Computed values

According to r2SCAN+U+rVV10, triclinic In2CrSnBr6 (space group P-1) has a hole effective mass mh* at 16° from [010] of 5.1 m_e, a m*h (9° off [11−1]) of 8.9 m_e and an effective mass of holes at 26° to the bc-plane normal of 29 m_e.

At the r2SCAN+rVV10 level, monoclinic C5H10N2O2 (space group P21/c) shows a formation energy of -0.42 eV atom⁻¹.

According to r2SCAN+rVV10, amorphous 21.2In2O3-42.4SnO2-36.4GeO2 (mol%) (remark: a learned potential made the glass) has an ε∞ of 3.99 and an ε_static of 13.8.

According to r2SCAN, rhombohedral Rb2Mg3NbF12 (space group R-3m) has a magnetic moment per atom of 0.06 μB per atom.

At the r2SCAN level, tetragonal ordered ZnS0.5Se0.5 (space group I-42d) (remark: without LO-TO splitting) shows a highest optical phonon frequency at Γ of 312 cm-1.

According to r2SCAN with HSE06 band edges, a vanadium substitutional on germanium in monoclinic Sr5Ge2N6 (space group C2/c) (in equilibrium with the phases into which the crystal would decompose) (remark: further charges may be stable) has a ΔEf(q = +1) with the Fermi energy at the VBM of -1.28 eV, a ΔEf(q = 0) with the Fermi energy at the VBM of 0.94 eV and a ΔEf(q = -1) with the Fermi energy at the VBM of 3.58 eV.

According to r2SCAN, PtPb2 (space group I4/mcm) has a bulk modulus K of 83 GPa.

According to HSE06 with r2SCAN's spin-orbit shift, MoSSe on Mo0.5W0.5Se2 has a calculated Eg(bottom layer) of 1.76 eV and a calculated Eg(top layer) of 1.94 eV.

According to r2SCAN, tetragonal Sr2Cu3ZnSb4 (space group P-4m2) has a principal EFG component Vzz at the Sr site of 1.72 ×10²¹ V/m², a Sr quadrupolar asymmetry parameter ηQ of 0.47, an absolute value of the nuclear quadrupole coupling constant of strontium of 12.7 MHz, a highest Sr NQR frequency of 2.08 MHz, a principal EFG component Vzz at the Zn site of -1.27 ×10²¹ V/m² and a Zn quadrupolar asymmetry parameter ηQ of 0.00.

According to r2SCAN+rVV10, RbBiZnS3 (space group P21/m) has a me*[010] of 0.47 m_e, a me* (2° from [101]) of 0.49 m_e and a me* (3° from [10−1]) of 9.3 m_e.

At the r2SCAN+U level, rhombohedral nickel(II) stannate (space group R3c) (at 300 K) shows an a-axis phonon thermal conductivity κph of 19 W/mK, a κph ∥ b of 19 W/mK and a lattice part of the thermal conductivity along c of 22 W/mK.

According to r2SCAN, cubic MgPd2In (space group Fm-3m) has a minimum optical phonon frequency ω_min at the Γ point (imaginary modes negative) of 107.0 cm-1.

According to HLE17, tetragonal Fe6Al2N (space group P4/mmm) has a magnetic moment per atom of 1.50 μB per atom.

According to r2SCAN+rVV10, double perovskite Sr2ErNbO6 has a mean atomic volume of 13.8 A^3/atom.

According to PBEsol+DMFT, a (001)-oriented monoclinic Ti3V2N4 surface (space group C2/m) (6.2 Å film) has a largest paramagnetic-state d-shell local moment at long times of 0.710 Bohr magnetons, a maximum equal-time d-shell moment of 1.949 Bohr magnetons and a m*/m_band of 1.712.

At the r2SCAN+rVV10 level, Na3Sr2PaS6 (space group C2/m) shows a formation energy of -1.96 eV atom⁻¹.

At the r2SCAN level, triclinic BP7O10N6 (space group P1) shows a formation energy of -1.57 eV atom⁻¹.

At the PBEsol level, hexagonal TaAu2 (space group P6/mmm) shows a minimum optical phonon frequency ω_min at the Γ point (imaginary modes negative) of 40.92 cm-1.

According to r2SCAN, Hf5Al3N (space group P63/mcm) has a magnetic moment per atom of 0.00 μB per atom.

At the r2SCAN+rVV10 level, NaH (space group Fm-3m) shows a shear modulus μ of 22 GPa and an E of 51 GPa.

According to PBEsol+DMFT, trigonal SrFeCr2O8 (space group P-3m1) (-1% uniaxial strain along [11-20]) has a largest paramagnetic-state d-shell local moment at long times of 4.571 Bohr magnetons and a maximum equal-time d-shell moment of 4.621 Bohr magnetons.

According to r2SCAN, tetragonal CaPd4Si4 (space group P42/nmc) has an interband contribution to ε2 at 3 eV of 11 and an interband contribution to ε2 at 5 eV of 6.6.

According to DD-RSH-CAM, interstitial hydrogen in orthorhombic ordered In0.5Al0.5N (space group Pna21) has a transition level ε(0/+) measured from the VBM of 3.15 eV and a donor ionization energy (0/+) of 0.03 eV.

According to r2SCAN, orthorhombic ZrFeSi (space group Pnma) has a formation energy of -0.70 eV atom⁻¹.